First-principles data

alpha-calcium fluoride, nearest-neighbor Na_Ca–Y_Ca pair / HSE06 / complex binding energy for Na_Ca (q = 0) + Y_Ca (q = +1) -> (Na_Ca-Y_Ca) (q = +1) (positive = bound) 0.20 eV / complex binding energy for Na_Ca (q = -1) + Y_Ca (q = +1) -> (Na_Ca-Y_Ca) (q = 0) (positive = bound) 0.56 eV
trigonal erbium oxysulfide (Er2O2S) (space group P-3m1, no. 164), 300 K / r2SCAN / phonon thermal conductivity 16 W/m·K / kL (no isotope scattering) 16 W/m·K / lattice thermal conductivity of a polycrystal with 100 nm grains 8.8 W/m·K / lattice heat diffusivity 7.2 mm²/s / volumetric heat capacity at constant volume 2.21 MJ/(m³ K) / heat-capacity-weighted relative anharmonic linewidth (% of phonon frequency) 1.1
orthorhombic V6Zn2C (space group Immm, no. 71), keeping the V6Al2C lattice / HSE06 / theoretical band-gap energy 0.00 eV
monoclinic NaBaScSi2O7 (space group P21/m, no. 11), p-type transport / HSE06 + SOC / absolute Seebeck coefficient S(T = 600 K) at doping level N = 1e+18 cm⁻³ 759 μV/K / absolute Seebeck coefficient S(T = 600 K) at doping level N = 1e+19 cm⁻³ 561 μV/K / absolute Seebeck coefficient S(T = 600 K) at doping level N = 1e+20 cm⁻³ 363 μV/K / absolute Seebeck coefficient S(T = 600 K) at doping level N = 1e+21 cm⁻³ 170 μV/K
orthorhombic Mo2CoB2 (space group Immm, no. 71) / r2SCAN / ΔSC 0.026 meV / London penetration depth λL 54 nm / coherence length 2100 nm / Sommerfeld constant γ including the electron-phonon factor (1 + λ) 8.6 mJ/(K² mol of formula units) / N(EF) for both spins 0.54 per eV per atom / ħω_p 4.2 eV
cristobalite-type phosphorus oxynitride (space group I212121, no. 24) / r2SCAN / average LO phonon energy 118 meV
orthorhombic Mg5Rh3 (space group Cmmm, no. 65) / r2SCAN / number of electrons in occupied 4d states per Rh atom 9.0 / occupied Rh 4d band center relative to the Fermi level -2.12 eV
orthorhombic CaMgPtIn (space group Cmc21, no. 36) / r2SCAN / compression modulus 64 GPa